DFT results

crystal; symmetry; functional; result
Rb5Rh2O6; C2/c; r2SCAN; magnetic moment 0.00 μB per atom
LaMnRuGe2; No. 119; r2SCAN; "4d orbital population per Ru atom (occupied states) 7.4; occupied Ru 4d band centre relative to EF -2.28 eV; 4s orbital population per Ge atom (occupied states) 1.4; occupied Ge 4s band centre relative to EF -9.09 eV; 4p orbital population per Ge atom (occupied states) 2.9; occupied Ge 4p band centre relative to EF -3.12 eV"